Computed values

We ran r2SCAN meta-GGA on BaPtO3 (C2/m) and found that its volume of the unit cell is 308.2 Å³ and its number of formula units Z is 4.
We ran r2SCAN meta-GGA on rhombohedral Co4Fe3 (R-3) and found that its unit cell volume (hexagonal axes) is 476.7 Å³ and its number of atoms in the cell is 42.
We ran r2SCAN meta-GGA on FeCoNi2 (P-3m1) and found that its unit cell volume is 43.55 Å³ and its number of formula units Z is 1.
We ran MS-B86bl on trigonal Ga2Au3 (P-3m1) and found that its unit cell volume (Z = 1) is 92.51 Å³.
When ZrFeRuSn (F-43m) is calculated with r2SCAN+rVV10, the volume of the conventional unit cell (Z = 4) is 254.4 Å³.
We ran r2SCAN+rVV10 on orthorhombic Ba4AsTe2Br (Cmmm) and found that its cell volume is 657.1 Å³ and its number of atoms in the cell is 16.
We ran DFT (PBEsol) on Ga2B2N3P (P3m1) and found that its unit-cell volume is 81.04 Å³ and its number of atoms in the cell is 8.
When monoclinic Bi2Ag2Sr2Se3S3 (Pm) is calculated with MACE-MPA-0 (machine-learned potential), the cell volume V (12 atoms) is 324.6 Å³.